DFT results

- YInS2 [R3m]: DFT-r2SCAN (remark: signs depend on the cell's orientation) SHG coefficient d22 22.0 pm/V, SHG coefficient d33 -17.6 pm/V, SHG coefficient d31 9.14 pm/V
- Cs4Cu2SbBi [Amm2], Zn-on-Cu substitution (ZnCu), site fraction 1/8: DFT-PBEsol (remark: doubtful: the moment doesn't fit the electron count, so bands are partly filled on this k-mesh) computed largest gap near EF 0.704 eV, computed gap between the highest occupied and lowest unoccupied levels 0.000 eV
- CeCo2As2 [I4/mmm]: DFT-r2SCAN occupied As 4s band center relative to the Fermi level -12.26 eV, 4p orbital population per As atom (occupied states) 3.6, occupied As 4p band center relative to the Fermi level -4.61 eV
- Zr2CrHf2Mn [Cmcm]: PET-OMat-S (machine-learned potential) lowest zone-centre optic mode frequency (negative when imaginary) -84.06 cm⁻¹
- TiMnCoSn [F-43m], +1.5% biaxial strain in the (001) plane: PET-OMat-S (machine-learned potential) mean atomic volume 14.3 A^3/atom
- α-Cr2O3(01-12)/cubic HfO2(110) interface: r2SCAN+rVV10 with HSE06 band edges valence band offset Ev(Cr2O3) − Ev(HfO2) 0.31 eV, conduction band offset Ec(Cr2O3) − Ec(HfO2) -0.58 eV
- AlIn2GaO4F4 [Cm]: DFT-HSE06 arithmetic mean of the Voigt and Reuss shear moduli 37.34 GPa, Young's modulus (Voigt–Reuss–Hill average) 101.7 GPa, highest Gamma-point phonon wavenumber of the calculated cell 757.3 cm⁻¹, isotropic Poisson ratio (VRH) 0.361, longitudinal acoustic velocity (polycrystalline average) 5.976 km s⁻¹, S-wave velocity of the polycrystalline material 2.784 km s⁻¹
- MoClI3 [P63mc]: DFT (LDA) magnetization M 0.40 Bohr magnetons per atom
- TaCo3 [Fmmm]: DFT-r2SCAN electronic density of states near the Fermi level (within about 0.4 eV) 0.866 states/eV per atom, spin polarization P close to the Fermi level -65.18 %, highest Gamma-point phonon wavenumber of the calculated cell 259.3 cm⁻¹, largest local magnetic moment (spin contribution) 1.265 μB
- Ba4Zn3Ga5 [P-6m2], (20-21) face: DFT-r2SCAN surface energy 0.61 J/m^2
- orthorhombic Si2N2O(110)/trirutile MgTa2O6(101) interface: r2SCAN+rVV10 with HSE06 band edges valence band offset Ev(Si2N2O) − Ev(MgTa2O6) 0.76 eV, conduction band offset Ec(Si2N2O) − Ec(MgTa2O6) 2.97 eV
- NiNbO4 [I41md]: DFT-HSE06 ion-clamped dielectric constant 7.16, refractive index 2.68, n_max − n_min 0.583, electronic zero-frequency reflectivity R(0) 0.208, optical polarizability 10.3 Å³ per formula unit
- rhombohedral MoS2(0001)/tetragonal KAgO(101) interface: r2SCAN+rVV10 with HSE06 band edges valence band offset Ev(MoS2) − Ev(KAgO) -0.263 eV, conduction band offset Ec(MoS2) − Ec(KAgO) -1.81 eV
- KErO2 [R-3m]: DFT-r2SCAN root mean square atomic displacement (K, ∥ c, 298 K) 0.094 Å, root mean square atomic displacement (K, ⊥ c, 298 K) 0.109 Å, root mean square atomic displacement (Er, ∥ c, 298 K) 0.074 Å, root mean square atomic displacement (Er, ⊥ c, 298 K) 0.059 Å, root mean square atomic displacement (O, ∥ c, 298 K) 0.081 Å, root mean square atomic displacement (O, ⊥ c, 298 K) 0.075 Å
- Ga2AlAsN2 [C2221]: DFT-PBEsol (remark: without LO-TO splitting) highest phonon wavenumber at q = 0 (without LO–TO splitting) 623 cm⁻¹
- Sn in place of Si at the interface of ScSi(010) on Si(001), 1.69×10¹⁴ per cm²: DFT-HSE06 (remark: the Fermi level reaches a band edge; an idealized interface; the same calculation in r2SCAN failed its lab check) barrier height for electrons (ΦB,n) 0.00 eV, Schottky barrier height to p-type material, φBp 1.15 eV